Simulation summary

monoclinic Sc8TiGa2 (space group C2/m) by r2SCAN → PDOS(E_F) of scandium 3d orbitals per eV per atom of Sc 0.81, PDOS(E_F) of titanium 3d orbitals per eV per atom of Ti 1.04, PDOS(E_F) of gallium 4s orbitals per eV per atom of Ga 0.012, PDOS(E_F) of gallium 4p orbitals per eV per atom of Ga 0.34